* rhombohedral Ca2Ge3O8 (R-3m): r2SCANh unit cell volume (hexagonal axes, Z = 3) 451.2 Å³, volume per atom 11.57 Å³
* CsCl-type TlI (Pm-3m): LDA cell volume (Z = 1) 66.66 Å³, volume per atom 33.33 Å³
* MgHg3S2Se2 (R3m): PBEsol volume of the unit cell (hexagonal axes) 506.6 Å³, number of formula units Z 3, volume per atom 21.11 Å³
* tetragonal TiMg3C (P4/mmm): r²SCAN unit-cell volume (5 atoms) 84.20 Å³